kesterite-type Cu2ZnSnS4, tin antisite on the zinc site (Sn_Zn), in the growth that favours it most by r2SCAN with HSE06 band edges (remark: further charges may be stable) → formation energy (EF = Eg/2) 1.25 eV
cesium gold tin sulfide (Cs2Au2SnS4) [#70], at 300 K by r2SCAN+rVV10 → phonon thermal conductivity along the a axis 1.2 W/(m K), b-axis lattice thermal conductivity 0.54 W/(m K), LTC along the c-axis 0.43 W/(m K)